Computed values

With rev-vdW-DF2, we obtain for the (11-20) surface of Li2TiN2 (P-3m1) (9.1 Å film) (remark: doubtful: it includes the strain energy of another functional's geometry) a γ_surf of 1.70 J/m².